Calculated properties

At the DFT-r2SCAN level, MnFeSi5 in P4/nmm shows a total magnetic moment per formula unit of 0.00 μ_B. According to DFT-r2SCAN, GaAsO₄·H₂O in P1̄ has a total magnetic moment per formula unit of 0.00 μ_B. At the DFT-HSE06 level, RbNb₃O₇(O₂) in C2/m shows a total magnetic moment per formula unit of 0.00 μ_B. At the DFT-PBE level, Hf₂ZrMoO₈ in P2 (remark: another spin order may be lower) shows a total magnetic moment per formula unit of 2.00 μ_B. At the DFT-r2SCAN level, BaFe₂SnO₆ in P4/mmm (remark: another spin order may be lower) shows a total magnetic moment per formula unit of 7.49 μ_B. At the DFT-r2SCAN level, SrMg in Pm3̄m shows a total magnetic moment per formula unit of 0.00 μ_B. At the r²SCAN+rVV10 level, La₂SnO in I4̄2d shows a total magnetic moment per formula unit of 0.00 μ_B. At the DFT-r2SCAN level, MgCu₂Ga₃ in P4/mmm shows a total magnetic moment per formula unit of 0.00 μ_B. According to vdW-DF-cx, Ru₂Co in P3̄m1 (remark: other calculations of this phase find no net moment) has a total magnetic moment per formula unit of 1.02 μ_B. According to DFT-HSE06, Na₄Ni₂Si₁₉ in P4₂32 has a total magnetic moment per formula unit of 0.00 μ_B. According to DFT-r2SCAN, TlNbF₆ in Fm3̄m has a total magnetic moment per formula unit of 0.00 μ_B. At the DFT-PBEsol level, lithium nickel orthosilicate in Fmm2 shows a total magnetic moment per formula unit of 0.00 μ_B. According to DFT-r2SCAN, Ti₄Ni₃Cu in P2 has a total magnetic moment per formula unit of 0.67 μ_B. At the DFT-PBEsol level, USn₂ in Cmmm (remark: other calculations of this phase find no net moment) shows a total magnetic moment per formula unit of 2.41 μ_B. At the DFT-r2SCAN level, NpRh₂Si₂ in I4/mmm shows a total magnetic moment per formula unit of 0.00 μ_B. According to DFT-r2SCAN, Fe₃Sn in R3̄m has a total magnetic moment per formula unit of 7.94 μ_B. At the r²SCAN+rVV10 level, ZnSnSe₃ in I4̄2d shows a total magnetic moment per formula unit of 0.00 μ_B. At the DFT-r2SCAN level, MnCo₇ in P4/mmm (remark: another spin order may be lower) shows a total magnetic moment per formula unit of 12.04 μ_B. At the DFT-PBEsol level, Gd₃Pb₇ in Cmmm (remark: another spin order may be lower) shows a total magnetic moment per formula unit of 21.04 μ_B. At the DFT-r2SCAN level, KAgSe in P4/nmm shows a total magnetic moment per formula unit of 0.00 μ_B. At the DFT-r2SCAN level, CaFePC in P4/nmm (remark: another spin order may be lower) shows a total magnetic moment per formula unit of 1.25 μ_B. According to DFT-r2SCAN, FePt3H in Pm-3m has a total magnetic moment per formula unit of 0.00 μ_B. At the DFT-r2SCAN level, lithium metaborate in Pca2₁ shows a total magnetic moment per formula unit of 0.00 μ_B. According to DFT-r2SCAN, Li₃MnGe₄As₂ in Pmmn has a total magnetic moment per formula unit of 0.00 μ_B. At the r²SCAN+U level, calcium magnesium diphosphate in P1̄ shows a total magnetic moment per formula unit of 0.00 μ_B. At the DFT-PBE level, lithium nickel dioxide in Imma shows a total magnetic moment per formula unit of 0.26 μ_B. According to r²SCAN+U, SrCaFe₂O₆ in R32 has a total magnetic moment per formula unit of 8.0 μ_B. According to DFT-PBEsol, Ni₄Sn in R3̄m (remark: another spin order may be lower) has a total magnetic moment per formula unit of 1.65 μ_B. At the DFT-r2SCAN level, indium trifluoride in R3̄c shows a total magnetic moment per formula unit of 0.00 μ_B. At the DFT-r2SCAN level, tetragonal SrTcO₃ shows a total magnetic moment per formula unit of 0.00 μ_B. According to r²SCAN+U, Cs4NiO2Cl3 in P21/m (remark: the magnetic order is undecided) has a total magnetic moment per formula unit of 1.0 μ_B. According to DFT-r2SCAN, HfVGe in P4/nmm has a total magnetic moment per formula unit of 0.00 μ_B.